Simulation summary

Crystal	Space group	Theory	Result
Ca5Sb2Te2	Cmce	r2SCAN+rVV10	elastic stiffness C44 29.0 GPa; elastic stiffness C55 23.7 GPa; elastic stiffness C66 15.2 GPa
PbPdDy	P-62m	DFT (r2SCAN)	elastic stiffness C11 151 GPa; elastic stiffness C12 63.9 GPa; elastic stiffness C13 76.0 GPa; elastic stiffness C33 115 GPa; elastic stiffness C44 51.9 GPa
La4SiAs2Se	P2/m	r2SCAN+rVV10	elastic stiffness C11 122 GPa; elastic stiffness C12 36.9 GPa; elastic stiffness C13 48.2 GPa; elastic stiffness C22 116 GPa; elastic stiffness C23 50.3 GPa; elastic stiffness C33 106 GPa
UCrSe3	Pnma	DFT (r2SCAN)	elastic stiffness C44 24.2 GPa; elastic stiffness C55 40.0 GPa; elastic stiffness C66 46.0 GPa
MoHf3B4	Pm	DFT (r2SCAN)	elastic stiffness C44 223 GPa; elastic stiffness C55 174 GPa; elastic stiffness C66 190 GPa; elastic stiffness C15 18.5 GPa; elastic stiffness C25 -12.0 GPa; elastic stiffness C35 5.0 GPa
CaO2H2-II	-	DFT (r2SCAN)	elastic stiffness C46 -3.2 GPa
AlPd2Sc2	Immm	DFT (r2SCAN)	elastic stiffness C44 7.4 GPa; elastic stiffness C55 32.8 GPa; elastic stiffness C66 56.7 GPa
NbW	Cmmm	DFT (r2SCAN)	elastic stiffness C11 391 GPa; elastic stiffness C12 171 GPa; elastic stiffness C13 169 GPa; elastic stiffness C22 340 GPa; elastic stiffness C23 222 GPa; elastic stiffness C33 339 GPa
Na2Cu(NO3)4	P21/c	DFT (r2SCAN)	elastic stiffness C44 13.4 GPa; elastic stiffness C55 8.3 GPa; elastic stiffness C66 12.8 GPa; elastic stiffness C15 2.9 GPa; elastic stiffness C25 1.9 GPa; elastic stiffness C35 -3.1 GPa
GaCo4	P-1	DFT (r2SCAN)	elastic stiffness C45 -8.8 GPa; elastic stiffness C46 50.6 GPa; elastic stiffness C56 0.8 GPa
UPt3Cs2S6	Fmmm	r2SCAN+rVV10	elastic stiffness C11 77.0 GPa; elastic stiffness C12 17.1 GPa; elastic stiffness C13 39.2 GPa; elastic stiffness C22 37.2 GPa; elastic stiffness C23 19.0 GPa; elastic stiffness C33 78.6 GPa
AuKS	Cmcm	r2SCAN+rVV10	elastic stiffness C44 16.2 GPa; elastic stiffness C55 6.9 GPa; elastic stiffness C66 5.4 GPa
C14H28Co3N6O20P4	P-1	r2SCAN+rVV10	elastic stiffness C45 4.3 GPa; elastic stiffness C46 1.9 GPa; elastic stiffness C56 0.3 GPa
FeP2O7	P21	r2SCAN+U	elastic stiffness C44 49.2 GPa; elastic stiffness C55 20.2 GPa; elastic stiffness C66 49.4 GPa; elastic stiffness C15 -6.5 GPa; elastic stiffness C25 -9.3 GPa; elastic stiffness C35 -3.8 GPa
Ti4AgSi4	C2/m	DFT (r2SCAN)	elastic stiffness C11 285 GPa; elastic stiffness C12 98.8 GPa; elastic stiffness C13 70.6 GPa; elastic stiffness C22 224 GPa; elastic stiffness C23 111 GPa; elastic stiffness C33 257 GPa
C8H12FNO4S	P-1	r2SCAN+rVV10	elastic stiffness C24 0.1 GPa; elastic stiffness C25 0.3 GPa; elastic stiffness C26 1.8 GPa; elastic stiffness C34 -3.6 GPa; elastic stiffness C35 -3.0 GPa; elastic stiffness C36 2.6 GPa
Pd2AgO3	P-3m1	DFT (r2SCAN)	elastic stiffness C11 184 GPa; elastic stiffness C12 74.9 GPa; elastic stiffness C13 59.3 GPa; elastic stiffness C33 109 GPa; elastic stiffness C44 14.6 GPa; elastic stiffness C14 5.1 GPa
Ni3TaSe4	P-43m	DFT (r2SCAN)	elastic stiffness C11 84.8 GPa; elastic stiffness C12 24.1 GPa; elastic stiffness C44 13.4 GPa
Zn3Cu7Ca2	P2/m	DFT (r2SCAN)	elastic stiffness C46 2.1 GPa
RuHf2Si2	P4/mbm	DFT (r2SCAN)	elastic stiffness C11 290 GPa; elastic stiffness C12 186 GPa; elastic stiffness C13 120 GPa; elastic stiffness C33 283 GPa; elastic stiffness C44 125 GPa; elastic stiffness C66 131 GPa
Ta2Pr2O7Cl2	C2/m	DFT (r2SCAN)	elastic stiffness C44 58.2 GPa; elastic stiffness C55 44.1 GPa; elastic stiffness C66 70.9 GPa; elastic stiffness C15 -22.2 GPa; elastic stiffness C25 -1.2 GPa; elastic stiffness C35 -19.0 GPa
Bi3Y4P	Cmmm	r2SCAN+rVV10	elastic stiffness C11 120 GPa; elastic stiffness C12 21.1 GPa; elastic stiffness C13 60.4 GPa; elastic stiffness C22 159 GPa; elastic stiffness C23 21.1 GPa; elastic stiffness C33 116 GPa
NiCr2V3P6O24	P1	r2SCAN+U	elastic stiffness C45 -0.7 GPa; elastic stiffness C46 -1.7 GPa; elastic stiffness C56 4.0 GPa
BaSbF5	Pbcm	DFT (r2SCAN)	elastic stiffness C44 27.7 GPa; elastic stiffness C55 24.2 GPa; elastic stiffness C66 11.3 GPa
RhSi3P3	P1	DFT (r2SCAN)	elastic stiffness C24 -2.4 GPa; elastic stiffness C25 17.1 GPa; elastic stiffness C26 22.2 GPa; elastic stiffness C34 -15.5 GPa; elastic stiffness C35 -19.1 GPa; elastic stiffness C36 -24.5 GPa
Ni5Te2O12	C2	r2SCAN+U	elastic stiffness C46 -6.2 GPa
Pt2Cu3Zn4	C2/m	DFT (r2SCAN)	elastic stiffness C46 1.2 GPa
C10H12O14Y2	P-1	r2SCAN+rVV10	elastic stiffness C44 14.4 GPa; elastic stiffness C55 24.2 GPa; elastic stiffness C66 15.6 GPa; elastic stiffness C14 3.2 GPa; elastic stiffness C15 9.3 GPa; elastic stiffness C16 8.2 GPa
MgZnSnF6	P312	DFT (r2SCAN)	elastic stiffness C11 123 GPa; elastic stiffness C12 69.4 GPa; elastic stiffness C13 60.5 GPa; elastic stiffness C33 81.3 GPa; elastic stiffness C44 32.5 GPa; elastic stiffness C15 -11.8 GPa
Bi2Ca4Sb	I-42d	r2SCAN+rVV10	elastic stiffness C11 80.2 GPa; elastic stiffness C12 20.7 GPa; elastic stiffness C13 22.5 GPa; elastic stiffness C33 71.4 GPa; elastic stiffness C44 13.8 GPa; elastic stiffness C66 18.3 GPa
Tl2Ni(SeO4)2·6H2O	P21/c	r2SCAN+U	elastic stiffness C44 8.5 GPa; elastic stiffness C55 12.8 GPa; elastic stiffness C66 5.3 GPa; elastic stiffness C15 -6.1 GPa; elastic stiffness C25 -0.1 GPa; elastic stiffness C35 -1.0 GPa
Zr7P4	C2/m	DFT (r2SCAN)	elastic stiffness C44 97.4 GPa; elastic stiffness C55 85.2 GPa; elastic stiffness C66 89.8 GPa; elastic stiffness C15 -1.1 GPa; elastic stiffness C25 2.5 GPa; elastic stiffness C35 6.3 GPa